Computed values

formula & symmetry & theory & remark & magnetic moment [μB per formula unit] \\
\hline
FeNi5As & P4/mmm, no. 123 & LDA & other calculations of this phase find no net moment & 4.62 \\
RbCuTa2Te5 & P2_1/m, no. 11 & r²SCAN & - & 0.00 \\
WBi3 & P3m1, no. 156 & r2SCAN+rVV10 & - & 0.00 \\
Co3SiH & I4/mcm, no. 140 & r²SCAN & the magnetic order is undecided & 2.12 \\